* Hg2SnGeAs4 (I-4): r2SCAN+rVV10 energy above hull 38 meV/atom, cohesive energy 2.67 eV/atom, states at Fermi level 0.004 per eV per atom, unenhanced Sommerfeld coefficient 0.072 mJ/(mol K²), density 6.98 g/cm³, formation energy with spin-orbit coupling -0.026 eV/atom
* Cu2MnIn (Fm-3m): r2SCAN meta-GGA energy above hull 25 meV/atom, cohesive energy 3.41 eV/atom, states at Fermi level 0.34 per eV per atom, unenhanced Sommerfeld coefficient 3.16 mJ/(mol K²), density 8.39 g/cm³; vs experiment: density 8.24 g/cm³ (Heusler)
* sudburyite (PdSb) (P63/mmc): a learned potential, harmonic, at constant volume, without any electrons' part, on a structure that the potential relaxed and DFT didn't harmonic heat capacity at 298 K by a learned potential 48.2 J/(mol K)
* LaV3O9 (P21/m): r2SCAN+rVV10, harmonic, at constant volume harmonic heat capacity at 298 K by r2SCAN 234 J/(mol K)